Computed values

Formula; Space group; Case; Theory; Substitution energy E_sub [eV]
Ba2Zn4In3Sn; C222, no. 21; gallium dopant on a zinc site (site 2 of 3), 1 in 12; hybrid DFT (HSE06); -0.32
InB2P2As; P3m1, no. 156; germanium dopant on an arsenic site, 1 in 4; r2SCAN+SOC; 0.15
BaSr2Cu; R3m; Na substituting for Sr (site 1 of 2), 1 in 14; DFT-PBEsol; 0.61
Sr2Cu3InGe4; P-4m2, no. 115; gallium dopant on an indium site, 1 in 4; MACE-MPA-0 (machine-learned potential); -0.27